Computed values

We ran r²SCAN+D4 on orthorhombic TeO2Cl2 (Cmce) and found that its net moment per formula unit is 0.00 μB.